Computed values

r2SCAN predicts that KB3Se5 [Pna21] has a magnetic moment of 0.00 μB/formula unit.
r2SCAN predicts that β-LiAsSe2 has a magnetic moment of 0.00 μB/formula unit.
r2SCAN predicts that Mn6SSe4Te [P3m1, no. 156] (remark: another spin order may be lower) has a magnetic moment of 29.99 μB/formula unit.
r2SCAN predicts that Ni8Sn [I4/mmm, no. 139] has a magnetic moment of 4.11 μB/formula unit.
MS2 predicts that VZnGa2 [P4/mmm, no. 123] (remark: another spin order may be lower) has a magnetic moment of 1.03 μB/formula unit.
r²SCAN+D4 predicts that CuC2NH2Br [P-1, no. 2] has a magnetic moment of 0.00 μB/formula unit.
r²SCAN+U predicts that Cu3HgO4 [P-1] has a magnetic moment of 0.00 μB/formula unit.
r2SCAN predicts that CaMnCoAs2 [Cm, no. 8] has a magnetic moment of 0.00 μB/formula unit.
r2SCAN predicts that FeZn5Cd [Ama2, no. 40] (remark: another spin order may be lower) has a magnetic moment of 1.91 μB/formula unit.
r²SCAN+rVV10 gives In2ThSe3 [C2/m, no. 12] a magnetic moment of 0.00 μB/formula unit.
LDA predicts that rutile VO2 [P42/mnm] has a magnetic moment of 0.99 μB/formula unit.
WC gives VFeCoPd [Pmmm] (remark: doubtful; another spin order may be lower) a magnetic moment of 1.83 μB/formula unit.
r2SCAN predicts that Sc6AsS5 [C2/m, no. 12] has a magnetic moment of 0.00 μB/formula unit.
r²SCANh predicts that Zn8Ta7O24(HCO3) [Pm, no. 6] has a magnetic moment of 0.00 μB/formula unit.
r2SCAN predicts that Na2Ti9N12 [C2/m, no. 12] has a magnetic moment of 0.00 μB/formula unit.
r2SCAN gives VAs6O12 [R-3, no. 148] a magnetic moment of 0.00 μB/formula unit.